DFT results

According to r²SCAN, Y<sub>3</sub>ZnC (space group Pnma, orthorhombic) has an ε<sub>1</sub> at 633 nm of 3.0 and an imaginary part of the relative permittivity at 633 nm of 15. At the r²SCAN level, Ba<sub>3</sub>Ga<sub>2</sub>N<sub>4</sub> (space group Pnna, orthorhombic) (temp. 600 K) shows a median velocity of phonons carrying heat along the best-conducting direction of 2.0 km s⁻¹ and a median relaxation time τ of the heat carriers in the direction of maximum thermal conductivity of 0.94 ps.